aluminum monoxycarbide [Pna21] by DFT (r2SCAN) => bulk modulus B 165 GPa
MoW5Ta6 [Immm] by DFT (r2SCAN) => bulk modulus B 254 GPa
Mn5V4Ti [P4/mmm] by DFT (r2SCAN) => bulk modulus B 71 GPa
CoZrGe [Pnma] by DFT (r2SCAN) => bulk modulus B 149 GPa
SnBaTl2Te4 [I-42d] by r2SCAN+rVV10 => bulk modulus B 27 GPa
Ce2Co3Si5 [Ibam] by DFT (r2SCAN) => bulk modulus B 145 GPa
LaRbS2 [R-3m] by r2SCAN+rVV10 => bulk modulus B 42 GPa
Mg12RhZn6 [R-3] by DFT (r2SCAN) => bulk modulus B 54 GPa
ordered Hf0.5Ti1.5P [I4mm] by DFT (r2SCAN) => bulk modulus B 162 GPa
La2MgNiO6 [R-3] by r2SCAN+U => bulk modulus B 168 GPa
SnInCu2 [Pmmn], initial space group Pmmn by DFT-PBEsol => bulk modulus B 92 GPa
CaB2C2 [I4/mcm] by DFT (r2SCAN) => bulk modulus B 142 GPa
CaIr3Si7 [R-3c] by DFT (r2SCAN) => bulk modulus B 178 GPa
zinc phosphate [Fdd2] by DFT (r2SCAN) => bulk modulus B 31 GPa
Pt3ReY2Si4 [P-4m2] by hybrid DFT (HSE06) => bulk modulus B 177 GPa
MnC6N2H4Br2 [P21] by r2SCAN+rVV10 => bulk modulus B 14 GPa
Al3CuZr3Ge2 [P-62m] by PET-MAD-S 1.6 (machine-learned potential) => bulk modulus B 125 GPa
RuNiSc4 [P4/mmm] by DFT (r2SCAN) => bulk modulus B 81 GPa
Cd3O2Cl2 [P21/c] by DFT (r2SCAN) => bulk modulus B 75 GPa
Ca3GeO5 [P63mc] by DFT (r2SCAN) => bulk modulus B 98 GPa
TaCs2SCl5 [I4mm] by DFT-PBEsol => bulk modulus B 11 GPa
La2Pd3AgSn4 [P-4m2] by DFT (r2SCAN) => bulk modulus B 95 GPa
InSc7 [Fm-3m] by DFT (r2SCAN) => bulk modulus B 58 GPa
C22H34Cu2I2O4S4 [C2/m] by r2SCAN+rVV10 => bulk modulus B 14 GPa
Zn4CdMgSe4STe [P1] by DFT-PBEsol => bulk modulus B 58 GPa
IrSe2F [C2/m] by DFT (r2SCAN) => bulk modulus B 79 GPa
GaV5B2 [I4/mcm] by DFT (r2SCAN) => bulk modulus B 216 GPa
Ni2La2O5 [Pbam] by MACE-MPA-0 (machine-learned potential) => bulk modulus B 124 GPa
ZnCo2Y [R3m] by DFT-PBEsol => bulk modulus B 101 GPa
Ru3Nb [P63/mmc] by DFT (r2SCAN) => bulk modulus B 287 GPa
RhTiSr [P4/nmm] by DFT (r2SCAN) => bulk modulus B 28 GPa
VRbOCl4 [C2] by DFT-PBEsol => bulk modulus B 9 GPa